First-principles data

| Formula | Space group | Method | Cell volume V [Å³] | Number of atoms in the cell |
|---|---|---|---|---|
| ordered LuCuCoAs1.5P0.5 | C2 | r2SCAN meta-GGA | 305.6 | 20 |